Computed values

| Formula | Symmetry | System | Method | Remark | Result |
|---|---|---|---|---|---|
| Mg5Ni2Sc4 | P2/m | - | r2SCAN meta-GGA | - | EFG tensor eigenvalue Vzz for Ni 5.57 ×10²¹ V/m²; EFG asymmetry (Ni) 0.03; magnitude of CQ(Ni) 21.8 MHz; Ni NQR frequency ν_NQR (highest line) 10.9 MHz |
| Ca5O6Sr | C2/m | lithium atom occupying a strontium lattice site | DD-RSH-CAM | - | E(0/-) - E_VBM 1.79 eV; E_CBM - E(0/-) 5.12 eV |
| Hf2Si | I4/mcm | - | r2SCAN, from the optical spectrum | - | Drude plasma frequency 3.63 eV |
| RhRuTe4 | P21/c | Ru-99 Mossbauer data | r2SCAN meta-GGA | - | δ(Ru) relative to metallic Ru -0.60 mm/s; Ru Mössbauer quadrupole coupling constant e²qQ -0.39 mm/s; EFG tensor eigenvalue Vzz for Ru -5.06 ×10²¹ V/m²; EFG asymmetry (Ru) 0.23 |
| Ni4PtGa3 | Pmma | - | r2SCAN meta-GGA | - | density of states at the Fermi energy 0.55 per eV per atom |
| ZrSe2 on WSTe | - | - | r2SCAN+rVV10 | unreliable, as it has next to no gap | interface binding energy 16.92 meV/Å^2; interlayer distance 3.641 Å |
| Ba3BiC4Cs4F3O12Se | Pm | - | rev-vdW-DF2 | - | cell volume per atom 20.1 Å³/atom |
| MnNi4Al3 | R-3m | - | r2SCAN meta-GGA | - | bulk elastic modulus 170 GPa |
| ZnZr | Pnma | - | r2SCAN meta-GGA | - | average Zr Bader charge 1.12 e; average Zn Bader charge -1.12 e |
| ReTeS | F-43m | holes | HSE06 + spin-orbit coupling | - | thermopower S with 1e+18 carriers/cm³ at 900 K 229 μV K⁻¹; thermopower S with 1e+19 carriers/cm³ at 900 K 268 μV K⁻¹; thermopower S with 1e+20 carriers/cm³ at 900 K 179 μV K⁻¹ |
| Br6EuPt | C2/c | - | r2SCAN+rVV10 | - | Eu local moment 6.77 μ_B; Pt local moment 0.08 μ_B |
| Co2Zn | P-3m1 | - | r2SCAN meta-GGA | - | nearest-neighbour Co–Co distance 2.42 Å; nearest-neighbour Zn–Zn distance 2.54 Å |